Computed values

Task: estimate the r2SCAN+rVV10 result for PaS₃ [P2₁/m, monoclinic].
Answer: bulk elastic modulus 41 GPa

Q: What does r2SCAN+rVV10 give for Ce2PbAt2 [P-3m1] (remark: One compound that might be among its lowest competing phases, Ce3PbAt3 (structure by analogy, space group I4_132, with 28 atoms in its primitive cell), went uncalculated, so the energy above the hull may be too low)?
A: The energy above hull (E_hull) is 0.0 meV/atom.

Task: estimate the WC result for a (001) film of Ta₃GeSi₅ (~13 Å slab cut parallel to {0001} of the hexagonal parent structure, with Ga occupying the outermost Si sites).
Answer: density of states within about 0.2 eV of the Fermi energy 0.440 states/eV per atom

Q: What does HISS give for LaUAs₂ [P4/mmm, tetragonal] (remark: doubtful: the cells may be in different spin or electronic states, so their differences needn't come from the stated change)?
A: The total magnetic moment per atom is 0.51 μB/atom.

Task: estimate the DFT-r2SCAN result for Cu₂WO₅ [C2/m, monoclinic] (evaluated at temperature T = 300 K).
Answer: frequency ω at which the normalized cumulative κL reaches 50% 40 cm-1 and frequency ω at which the normalized cumulative κL reaches 90% 241 cm-1

Task: estimate the DFT-r2SCAN result for ScNi₃Si₂ [P6/mmm, hexagonal].
Answer: unscreened Drude plasma energy 4.63 eV, smallest eigenvalue of the unscreened plasma frequency tensor 3.27 eV, lowest plasmon energy 18.75 eV, total solar absorptance of an opaque surface 47 %, visible light transmission (VLT) through a 10 nm film 34 % and hyperbolic window width 0.00 eV

Q: What does r2SCAN+rVV10 give for C₂₈H₄₆Li₂N₄ [P1̄, triclinic]?
A: The effective mass of holes at an angle of 7° to [110] is 25 m_0, the valence-band hole effective mass at an angle of 9° to the reciprocal axis c* is 28 m_0 and the effective mass of holes at an angle of 7° to [11̄0] is 42 m_0.

Task: estimate the r2SCAN+rVV10 result for P63/mmc V2GaC(0001) on Cmcm ScSi(001).
Answer: work of separation W_sep 3.52 J/m^2, d_min (film–substrate) 2.45 angstrom and contact potential difference Φ(film) − Φ(substrate) 1.12 eV

Task: estimate the r2SCAN+rVV10 result for Gd₂BiI₂ [P3̄m1, trigonal].
Answer: volume 36.0 A^3/atom

Task: estimate the DFT-HSE06 result for SnSe [R-3m].
Answer: total magnetic moment per atom 0.00 μB/atom

Q: What does DFT-r2SCAN give for SrNiRuGe₂ [I4̄m2, tetragonal] (ε_biax = +1.5% in the (001) plane)?
A: The softest optical mode frequency at q = 0 (negative if unstable) is 126.8 cm-1.

Task: estimate the DFT-r2SCAN result for Zr₂Ni₂Cu [Immm, orthorhombic].
Answer: ε2^inter(0.5 eV) 61, ε2^inter(0.75 eV) 48, ε2^inter(1 eV) 41, ε2^inter(1.25 eV) 33, ε2^inter(1.5 eV) 30 and ε2^inter(2 eV) 22